* erbium monosilicide [Cmcm, No. 63]: optB86b-vdW volume of the unit cell 165.4 Å³, number of formula units Z 4
* NiV<sub>2</sub>S<sub>4</sub> [C2/m, No. 12]: DFT-PBE cell volume (Z = 2) 207.3 Å³, volume per atom 14.81 Å³